Simulation summary

NaDyS₂ in R3̄m by MACE-MPA-0 (machine-learned potential) => lowest optical phonon at the zone centre (negative if imaginary) 115.8 cm⁻¹
KPO2NH in R-3, (10-11) surface, ending in O (out of O2N) over H, PNH, ON (out of O2N) and O by DFT-r2SCAN => computed gap at face 5.13 eV
SbSBr in C2/m by DD-r2SCANH => computed band gap 2.54 eV [measured: SbSBr (Pnma): optical gap 2.2 eV (approximate, light absorption)]
Pb2CdS3 in Imm2 by r2SCAN+rVV10 => mean electron mass 0.23 electron masses
BiAuOTe in P4/nmm, (111) facet, terminated by half a layer of Au over Bi by DFT-r2SCAN => tensile surface stress averaged over directions 0.5 N/m
Pt₇Zn in Fm3̄m by DFT-r2SCAN => interband ε2 (0.5 eV) 95, interband ε2 (0.75 eV) 54, interband ε2 (1 eV) 47, interband ε2 (1.25 eV) 36, interband ε2 (1.5 eV) 25, interband ε2 (2 eV) 15
HgSiSe in P2₁/m by PET-OMat-S (machine-learned potential) (remark: doubtful: it relaxed to a cell whose proportions differ from the given one's by over 8%) => volume 25.8 Å³ per atom
Ni₄In₇SnO₁₆ in P2/m by r2SCANh => volume 12.4 Å³ per atom
SrPdSn in P2₁/c by DFT-r2SCAN => absorption of a small sphere in water (400 to 700 nm) 24 μm²/μm³, absorption of a small sphere in water (700 to 1350 nm) 5.5 μm²/μm³
Ta7W in P-4m2 by WC => density of states within about 0.4 eV of the Fermi level 1.072 states/eV per atom
WAlGe in P3212 by DFT-r2SCAN => bulk modulus 191 GPa
DyCuGe in P63mc by DFT-r2SCAN => colour CIELAB (L*) 82, colour CIELAB (a*) -1, colour CIELAB (b*) 14, colour CIELAB (C*) 14